{"compound": "GaPO4", "space_group": "I-4", "method": "PBE", "unit cell volume [Å³]": 185.8, "number of atoms in the cell": 12, "volume per atom [Å³]": 15.49}
{"compound": "orthorhombic ZrSeS", "space_group": "Imma", "method": "SCAN", "unit cell volume [Å³]": 601.2, "number of atoms in the cell": 24}
{"compound": "cubic La₃Au₃Sb₄", "space_group": "I4̄3d", "method": "r²SCAN+rVV10", "cell volume V [Å³]": 1051, "number of atoms in the cell": 40}
{"compound": "rhombohedral Y₅N₄", "space_group": "R3̄m", "method": "r²SCAN", "volume of the unit cell (hexagonal axes) [Å³]": 516.0, "number of atoms in the cell": 27}